Computed values

| Formula | Space group | Theory | Mean energy for a set of vacant lattice sites [eV] |
|---|---|---|---|
| Al3FeNbSc | R-3m | DFT (r2SCAN) | 1.87 |
| Cu3La4Si | Pm | DFT (r2SCAN) | 1.19 |
| Ni3Si4Zr2 | Cmce | DFT (r2SCAN) | 1.67 |
| ordered MnGa0.5Al0.5 | Pmmm | DFT (r2SCAN) | 1.55 |